Calculated properties

When Ca₂GaIn₂O₈Sc (Pmc2₁) is calculated with HSE06, the volume of the conventional unit cell is 329.0 Å³ and the number of atoms in the cell is 28.